r2SCAN+rVV10 and r2SCAN gives ordered Cd$_{0.75}$Zn$_{0.25}$Te (I$\bar{4}$2m, #121) a most intense Raman peak of 50 cm⁻¹, a percent area of the most intense Raman band of 42, a scattering efficiency of the most intense Raman band of 290 ×10⁻⁹ per cm per sr, a total Raman scattering efficiency S of 680 ×10⁻⁹ per cm per sr and an orientationally averaged clamped-ion permittivity of 7.60. r2SCAN+U gives Fe3(BO3)F3 (P63/m) an effective hole mass along the crystallographic c axis of 12 m_0. HSE06 gives SrLa2Se4 (Pnma) a calculated band-gap energy of 2.22 eV. OFR2 predicts that CoHf$_{6}$Se$_{2}$ (P$\bar{6}$2m, #189) has a D(E) averaged from about 0.2 eV below to about 0.2 eV above E$_{F}$ of 0.523 states/eV per atom. r²SCAN gives PdSnB$_{2}$O$_{6}$ (P$\bar{1}$, #2) a C44 of 56.1 GPa, a C55 of 79.5 GPa, a C66 of 102 GPa, a C14 of -32.6 GPa, a C15 of 4.9 GPa and a C16 of 32.5 GPa. r²SCAN predicts that ZnRh$_{2}$ (Cm, #8) has a C11 of 351 GPa, a C12 of 147 GPa, a C13 of 181 GPa, a C22 of 347 GPa, a C23 of 142 GPa and a C33 of 314 GPa. r²SCAN predicts that 237Np Mössbauer spectroscopy of NpBa$_{2}$K$_{2}$O$_{6}$ (C2/m, #12) has a Np isomer shift δ (vs. NpAl$_{2}$) of -60 mm/s. HSEsol gives PtLu$_{2}$ (0 1 0) (Pnma, #62) (9.2 Å thick layer) a calculated band-gap energy of 0.00 eV. r2SCAN+rVV10 predicts that a-C$_{7}$H$_{3}$ (2.675 g/cc) (remark: a learned potential made the glass; the glass is under strong stress; this method failed its lab check; its conductivities tend to be low) has a thermal conductivity at 600 K from Allen-Feldman theory of 3.21 W m-1 K-1. r²SCAN gives PtPdF$_{8}$ (Imm2, #44) (remark: doubtful) a direction-averaged hole mass m$_{h}$ (harmonic mean) of 3.331 m_0. r2SCAN+rVV10 gives ordered SrTe$_{0.25}$Se$_{0.75}$ (P2/c, #13) (for T = 300 K) a median heat-carrier MFP of 38 nm, a median speed of heat-carrying phonons of 2.0 km/s and a median lifetime of heat-carrying phonons of 17 ps. DD-RSH-CAM gives Li2CdSiS2Se2 (Fmm2) a calculated band-gap energy of 3.48 eV. rVV10 gives N$_{3}$Cl (Cmc2$_{1}$, #36) a softest optical mode frequency at q = 0 (negative if unstable) of 67.15 cm⁻¹. r2SCAN+rVV10 gives Pm-3m ScAl3(100) on R-3m CuGaO2(01-12) (remark: this method failed a lab check: work of separation) a work of separation (WoS) of 1.77 J/m². r2SCAN+rVV10 gives VBeCsSe$_{3}$ (Cmcm, #63) an E$_{form}$ of -1.12 eV per atom. r²SCAN gives Cu$_{3}$RuSr$_{2}$Ge$_{4}$ (P$\bar{4}$m2, #115) a net magnetic moment μ of 0.00 μB per atom.